First-principles data

r²SCAN+rVV10 predicts that amorphous H32N31B22Si15 at 2.492 g/cm³ (remark: a learned potential made the glass) has a mean Born effective charge (BEC) on boron atoms of 1.77 e, a mean Born effective charge (BEC) on hydrogen atoms of -0.36 e, a mean Born effective charge (BEC) on nitrogen atoms of -2.30 e and a mean Born effective charge (BEC) on silicon atoms of 2.90 e. r²SCAN+rVV10 gives a-SiC0.545N0.727 (ρ = 2.489 g/cm³) (remark: a learned potential made the glass) a mean Born effective charge (BEC) on carbon atoms of -1.76 e, a mean Born effective charge (BEC) on nitrogen atoms of -2.61 e and a mean Born effective charge (BEC) on silicon atoms of 2.86 e. r²SCAN+rVV10 gives amorphous germanium-selenium (45 at.% Ge and 55 at.% Se) (remark: a learned potential made the glass) a mean Born effective charge (BEC) on germanium atoms of 2.22 e and a mean Born effective charge (BEC) on selenium atoms of -1.81 e. r²SCAN+rVV10 predicts that a-Sn-Zn-Al-Ga-O (cation ratio Sn:Zn:Al:Ga = 42:27:25:6) (remark: a learned potential made the glass) has a mean Born effective charge (BEC) on aluminum atoms of 2.89 e, a mean Born effective charge (BEC) on gallium atoms of 2.97 e, a mean Born effective charge (BEC) on oxygen atoms of -2.00 e, a mean Born effective charge (BEC) on tin atoms of 3.97 e and a mean Born effective charge (BEC) on zinc atoms of 2.17 e. r²SCAN+rVV10 gives a-Zr-Al-Hf-Nb-O (cation ratio Zr:Al:Hf:Nb = 50:28:16:6) (remark: a learned potential made the glass) a mean Born effective charge (BEC) on aluminum atoms of 3.07 e, a mean Born effective charge (BEC) on hafnium atoms of 4.97 e, a mean Born effective charge (BEC) on niobium atoms of 5.92 e, a mean Born effective charge (BEC) on oxygen atoms of -2.40 e and a mean Born effective charge (BEC) on zirconium atoms of 5.08 e. r²SCAN+rVV10 predicts that amorphous Sn64Mg29Ga7 oxide (remark: a learned potential made the glass) has a mean Born effective charge (BEC) on gallium atoms of 3.01 e, a mean Born effective charge (BEC) on magnesium atoms of 2.12 e, a mean Born effective charge (BEC) on oxygen atoms of -2.02 e and a mean Born effective charge (BEC) on tin atoms of 3.98 e. r²SCAN+rVV10 gives a-ITO (In:Sn = 51:49) (remark: a learned potential made the glass) a mean Born effective charge (BEC) on indium atoms of 3.33 e, a mean Born effective charge (BEC) on oxygen atoms of -2.12 e and a mean Born effective charge (BEC) on tin atoms of 4.10 e. r²SCAN+rVV10 predicts that a-Hf21Sc9.7Si6.9Al2.8O29.8N29.8 (remark: a learned potential made the glass) has a mean Born effective charge (BEC) on aluminum atoms of 2.82 e, a mean Born effective charge (BEC) on hafnium atoms of 4.74 e, a mean Born effective charge (BEC) on nitrogen atoms of -3.04 e, a mean Born effective charge (BEC) on oxygen atoms of -2.54 e, a mean Born effective charge (BEC) on scandium atoms of 3.78 e and a mean Born effective charge (BEC) on silicon atoms of 3.30 e. r²SCAN+rVV10 gives a-B-P-O (cation ratio B:P = 70:30) (remark: a learned potential made the glass) a mean Born effective charge (BEC) on boron atoms of 2.42 e, a mean Born effective charge (BEC) on oxygen atoms of -1.53 e and a mean Born effective charge (BEC) on phosphorus atoms of 3.52 e. r²SCAN+rVV10 predicts that a-(Hf0.65Ti0.35)O2 (remark: a learned potential made the glass) has a mean Born effective charge (BEC) on hafnium atoms of 5.20 e, a mean Born effective charge (BEC) on oxygen atoms of -2.55 e and a mean Born effective charge (BEC) on titanium atoms of 4.89 e. r²SCAN+rVV10 predicts that a-Al-Zr-Si-O (cation ratio Al:Zr:Si = 70:24:6) (remark: a learned potential made the glass) has a mean Born effective charge (BEC) on aluminum atoms of 2.86 e, a mean Born effective charge (BEC) on oxygen atoms of -2.02 e, a mean Born effective charge (BEC) on silicon atoms of 3.34 e and a mean Born effective charge (BEC) on zirconium atoms of 4.67 e. r²SCAN+rVV10 gives amorphous Nb40Hf30La20Ti10 oxide (remark: a learned potential made the glass) a mean Born effective charge (BEC) on hafnium atoms of 5.21 e, a mean Born effective charge (BEC) on lanthanum atoms of 4.45 e, a mean Born effective charge (BEC) on niobium atoms of 5.84 e, a mean Born effective charge (BEC) on oxygen atoms of -2.50 e and a mean Born effective charge (BEC) on titanium atoms of 4.81 e. r²SCAN+rVV10 gives amorphous Ge23Sb11Se66 (remark: a learned potential made the glass) a mean Born effective charge (BEC) on germanium atoms of 2.43 e, a mean Born effective charge (BEC) on antimony atoms of 2.52 e and a mean Born effective charge (BEC) on selenium atoms of -1.29 e.